First-principles data

Q: What does r2SCAN give for a (101̄) slab of Cu8 In7 Rh1 S8 Se8 (C2)?
A: The γ_surf is 0.47 J/m².

Q: What does r2SCAN give for As1 Hf2 Mg2 P3 (Pm) (at 6 GPa)?
A: The cell volume per atom is 18.1 A^3/atom.

Task: estimate the r2SCAN result for C1 Rh3 Tm1 (Pm3̄m).
Answer: rigidity modulus 87.8 GPa, elastic modulus (E) 233 GPa, negative ratio of transverse to axial strain 0.32, density ρ 11.6 g/cc, bulk modulus B 221 GPa and universal elastic anisotropy (AU) 0.01

Q: What does r²SCAN+rVV10 give for a nanosheet of Cl2 Ge1 Y2 (P3̄m1) (2 layers)?
A: The cleavage energy Ecl is 0.22 J/m².

Task: estimate the r²SCAN+rVV10 result for C₈H₁₂NNaO₁₀ (P1̄).
Answer: size of the N NMR quadrupolar coupling CQ 1.22 MHz and highest nuclear quadrupole resonance frequency of nitrogen 0.996 MHz

Q: What does r2SCAN give for YAu8Al4 (I4/mmm)?
A: The Y 4d partial density of states at the Fermi level per eV per Y atom is 0.85, the Au 5d partial density of states at the Fermi level per eV per Au atom is 0.11 and the Al 3p partial density of states at the Fermi level per eV per Al atom is 0.36.

Task: estimate the r2SCAN result for Ba3 In1 O9 Sb2 (P3̄m1).
Answer: Ba 5d partial density of states at the Fermi level per eV per Ba atom 0.001, In 5s partial density of states at the Fermi level per eV per In atom 0.034, In 5p partial density of states at the Fermi level per eV per In atom 0.020, Sb 5s partial density of states at the Fermi level per eV per Sb atom 0.13, Sb 5p partial density of states at the Fermi level per eV per Sb atom 0.029 and O 2p partial density of states at the Fermi level per eV per O atom 0.030

Task: estimate the r²SCAN+rVV10 result for C₁₄H₁₀F₆N₆ (C2/c).
Answer: energy separation between the two highest valence bands 0.10 eV

Q: What does GFN1-xTB (tight binding) give for Sn3Ge5 (Pmm2)?
A: The cell volume per atom is 27.1 A^3/atom.

Task: estimate the r2SCAN result for Co4 Ge3 P1 Y2 (P4mm).
Answer: P-site Vzz 4.98 ×10²¹ V/m² and quadrupole asymmetry parameter for phosphorus 0.00

Q: What does r2SCAN give for Ca2 Ir1 Ni3 Sb4 (P4̄m2)?
A: The 3d-projected electron count per Ni site in the occupied bands is 9.0, the occupied Ni 3d band center relative to the Fermi level is -1.98 eV, the 5d-projected electron count per Ir site in the occupied bands is 8.3, the occupied Ir 5d band center relative to the Fermi level is -2.85 eV, the 5s-projected electron count per Sb site in the occupied bands is 1.7 and the occupied Sb 5s band center relative to the Fermi level is -10.14 eV.

Task: estimate the r2SCAN result for C2 Ge2 Hf1 Zr3 (P3m1).
Answer: ⟨q_Bader⟩(Hf) 1.74 e, ⟨q_Bader⟩(Zr) 1.66 e, ⟨q_Bader⟩(Ge) -1.17 e and ⟨q_Bader⟩(C) -2.19 e